Computed values

r2SCAN+U gives CeMn(AsO4)2 (I-4m2) (T/K = 300) a lattice thermal conductivity of 2.5 W m⁻¹ K⁻¹, an isotopically pure κ_ph of 2.5 W m⁻¹ K⁻¹, a κ_L at 100 nm grain size of 2.2 W m⁻¹ K⁻¹, a thermal diffusivity α (lattice only) of 1.1 mm²/s, a constant-volume heat capacity of 2.42 MJ/(m³ K) and a heat-capacity-weighted anharmonic linewidth-to-frequency ratio in percent of 3.5.
r2SCAN+D4 gives Ca2Al2Te5 (P-3m1) (+1.6% biaxial strain in the (0001) plane) a theoretical band gap of 0.68 eV.
r²SCAN gives Na3GaB4O9 (P21/m) (T/K = 300) a lattice thermal conductivity κ_L of an individual 100 nm crystallite along the a axis of 1.6 W m⁻¹ K⁻¹, a lattice contribution to the thermal conductivity along b within one grain of size 100 nm of 2.6 W m⁻¹ K⁻¹ and an intragranular κ_lat along the c axis (grain size 100 nm) of 2.7 W m⁻¹ K⁻¹.
r2SCAN+SOC gives holes in CaSeO4 (calcium selenate) (Cmce) a thermopower S with 1e+18 carriers/cm³ at 900 K of 837 μV K⁻¹, a thermopower S with 1e+19 carriers/cm³ at 900 K of 638 μV K⁻¹, a thermopower S with 1e+20 carriers/cm³ at 900 K of 440 μV K⁻¹ and a thermopower S with 1e+21 carriers/cm³ at 900 K of 244 μV K⁻¹.
PBEsol+DMFT at 600 K with U = 4.1 eV and a fixed double counting gives the Hf-Ti compound Hf2Ti5 (R-3m) (u: 4.1, double counting: fixed, bands: pbesol, kelvin: 600) a magnetic-ion PDOS normalized to the total DOS at the poorer DMFT gap edge (0 when the gap is absent or determined by a wide band) of 0.00 %.
r2SCAN shifted to the HSE06 gap gives zinc iridium niobium oxide (ZnIrNbO6) (P42nm) a long-wavelength limit of the optical refractive index n_∞ of 2.87, an electronic dielectric constant of 8.22, a refractive index n (λ = 589 nm) of 3.49, a Δn (long-wavelength limit) of 0.102, a double refraction for 589 nm light of 0.291 and a photon energy hν at the 1 per micron onset of direct absorption of 1.49 eV.
r2SCAN+rVV10 gives C5H7CdCl2N3O3 (P-1) an average second-order on-site IFC of Cd atoms of 111 N/m, an average second-order on-site IFC of C atoms of 827 N/m, an average second-order on-site IFC of O atoms of 460 N/m, an average second-order on-site IFC of N atoms of 785 N/m, an average second-order on-site IFC of H atoms of 240 N/m and an average second-order on-site IFC of Cl atoms of 57 N/m.
r²SCAN predicts that VB on GaN(0001) has an interfacial energy σ of 1.95 J/m^2.